{"compound": "wolframite-type indium vanadate", "space_group": "#13", "system": "Co_In defect, in the growth that favours it most", "method": "r²SCAN with HSE06 band edges", "remark": "further charges may be stable", "E_f(q = +3, EF = E_VBM) [eV]": -1.61, "E_f(q = +1, EF = E_VBM) [eV]": -0.12, "E_f(q = 0, EF = E_VBM) [eV]": 0.96, "E_f(q = -1, EF = E_VBM) [eV]": 2.74}
{"compound": "ZnAl₂GeN₄(101) surface", "space_group": "#121", "system": "top layer a half layer of Zn, then N", "method": "r2SCAN meta-GGA", "outward relaxation of surface Zn atoms relative to the slab center [Å]": -0.32}
{"compound": "CuPd(110)–LaInO₃(010) interface", "method": "r²SCAN+rVV10", "interface spacing [Å]": 1.69}
{"compound": "barium palladium germanide BaPd₂Ge", "space_group": "#59", "method": "r2SCAN meta-GGA", "average Bader volume of Ba [Å³]": 28.4, "average Bader volume of Pd [Å³]": 22.4, "average Bader volume of Ge [Å³]": 21.4}
{"compound": "benzonitrile", "space_group": "#7", "method": "r²SCAN+rVV10", "electron effective mass m* [m0]": 2.60}
{"compound": "Ag2OF", "space_group": "Imma", "method": "r2SCAN meta-GGA", "mean net atomic charge of Ag from Bader analysis [e]": 0.83, "mean net atomic charge of O from Bader analysis [e]": -0.92, "mean net atomic charge of F from Bader analysis [e]": -0.73}
{"compound": "BaVO₂(AsO₄)", "space_group": "#14", "method": "HSE06 hybrid DFT", "computed VBM–CBM gap [eV]": 4.28}
{"compound": "rhombohedral antimony selenide", "space_group": "#166", "method": "r²SCAN+rVV10", "exfoliation energy per unit area [meV Å⁻²]": 19.7}
{"compound": "rock-salt TiC", "space_group": "Fm-3m", "method": "DFT (PBE)", "formation energy from the elements [eV/atom]": -0.83, "experiment": "formation enthalpy = -44.1 kcal/mol, or -0.956 eV/atom (298 K)"}
{"compound": "intermetallic SrAuCd", "space_group": "#62", "method": "r2SCAN meta-GGA", "computed E_gap with SO coupling [eV]": 0.00}
{"compound": "Ti₀.₅Mn₀.₅B₂", "space_group": "#191", "system": "chemically disordered alloy", "method": "r2SCAN meta-GGA", "mean nearest-neighbour Ti–B distance [Å]": 2.35, "mean nearest-neighbour Mn–B distance [Å]": 2.35}
{"compound": "HfV6Sn4", "space_group": "R-3m", "method": "r2SCAN meta-GGA", "N(EF) [per eV per atom]": 0.43}